DFT results

CaMg5Y4 (P4/mmm, No. 123)
functional: DFT-r2SCAN
volume of the conventional unit cell (Z = 1): 284.0 Å³
volume per atom: 28.40 Å³

Ga2SeS (R3m, No. 160)
functional: DFT-r2SCAN
conventional cell volume (hexagonal axes): 289.4 Å³
number of atoms in the cell: 12

Cd2PbZnSe4 (I-42m, No. 121)
functional: B1WC
conventional cell volume: 458.1 Å³
number of formula units Z: 2
volume per atom: 28.63 Å³

MgZn2-type GdOs2
functional: DFT-r2SCAN
conventional cell volume (Z = 4): 217.1 Å³
volume per atom: 18.09 Å³